crystal & space group & case & method & result \\
\hline
Ca2Pd3 & P4/mbm & (100) surface, 14.0 Å film & r2SCAN meta-GGA & mean nearest-neighbor separation 2.772 Å; film thickness t from the outermost nuclear positions 13.45 Å; minimum interatomic distance 2.620 Å \\
Ir2Rh & P-3m1 & (0001) surface, 19.8 Å film & r2SCAN meta-GGA & mean nearest-neighbor separation 2.686 Å; film thickness t from the outermost nuclear positions 17.57 Å; minimum interatomic distance 2.663 Å \\
Hg$_3$Ga$_2$O$_6$ & No. 167 & at the lattice parameters of Sr$_3$Ga$_2$O$_6$ & HSE06 hybrid DFT & mean nearest-neighbor separation 1.836 Å; ⟨d⟩ from the Hg site to its 10 NNs 2.918 Å \\
Ga2AlSbTe3 & Cm & on the lattice of Ga2AlAsTe3 & r2SCAN meta-GGA & mean nearest-neighbor separation 2.571 Å; ⟨d⟩ from the Sb site to its 4 NNs 2.610 Å \\